Simulation summary

According to DFT-r2SCAN, Hf1 N4 Ti3 (space group Pm-3m) (at 600 K) has a frequency below which heat is carried (50%) of 103 cm-1 and a frequency below which heat is carried (90%) of 194 cm-1. According to DFT-r2SCAN, Ba1 Cr2 O8 Zn1 (space group R-3) (at 600 K) has a frequency below which heat is carried (50%) of 49 cm-1 and a frequency below which heat is carried (90%) of 187 cm-1. At the DFT-r2SCAN level, L10 MnPd (at 300 K) shows a frequency below which heat is carried (50%) of 107 cm-1 and a frequency below which heat is carried (90%) of 178 cm-1. According to r2SCAN+rVV10, In4Se3S (space group P63mc) (at 300 K) has a frequency below which heat is carried (50%) of 43 cm-1 and a frequency below which heat is carried (90%) of 78 cm-1.